Calculated properties

Calculations on Ir (space group Im$\bar{3}$m, No. 229) with GGA-PBEsol yield a volume of the conventional unit cell of 29.23 Å³ and a number of atoms in the cell of 2.
Calculations on Sc (space group Fm$\bar{3}$m, No. 225) with GGA-PBEsol yield a volume of the conventional unit cell (4 atoms) of 94.30 Å³ and a volume per atom of 23.58 Å³.
With SevenNet-l3i5 (machine-learned potential), we obtain for HfTaC2 (space group P4/mmm) a volume of the conventional unit cell (Z = 1) of 47.38 Å³.
With BLYP, we obtain for GaSrLi$_3$Te$_4$ (space group P$\bar{4}$3m, No. 215) a volume of the conventional unit cell of 307.7 Å³ and a number of atoms in the cell of 9.
With r²SCAN, we obtain for rhombohedral GeSe a volume of the conventional unit cell (hexagonal axes) of 142.5 Å³ and a number of formula units Z of 3.
Calculations on PtOsMn$_2$ (space group I4/mmm, No. 139) with GGA-PBE yield a volume of the conventional unit cell of 108.6 Å³, a number of formula units Z of 2 and a volume per atom of 13.58 Å³.
With r²SCAN+rVV10, we obtain for RuI2F4 (space group C2/m) a volume of the conventional unit cell (14 atoms) of 269.2 Å³.
With GGA-PBE, we obtain for HgZnCd$_3$SeTe$_4$ (space group C222, No. 21) (remark: doubtful: it relaxed to a cell whose proportions differ from the given one's by over 8%) a volume of the conventional unit cell of 1344 Å³ and a number of formula units Z of 4.
Calculations on Sn$_2$CuAu$_8$ (space group C2/m, No. 12) with HSEsol yield a volume of the conventional unit cell (Z = 2) of 398.4 Å³.
Calculations on Be$_2$ZnCdTe$_4$ (space group I$\bar{4}$, No. 82) with r²SCAN+rVV10 yield a volume of the conventional unit cell of 422.7 Å³ and a number of atoms in the cell of 16.
Calculations on MoNa$_2$O$_4$ (space group Fd$\bar{3}$m, No. 227) with r²SCAN0 yield a volume of the conventional unit cell (56 atoms) of 734.7 Å³.
Calculations on Rb₂TaNbS₆ (space group Imm2, orthorhombic) with SCAN+rVV10 (remark: doubtful: the cells may differ in a second way, such as a distortion that only some of them made, so their differences needn't come from the stated change) yield a volume of the conventional unit cell of 530.5 Å³, a number of atoms in the cell of 20 and a volume per atom of 26.53 Å³.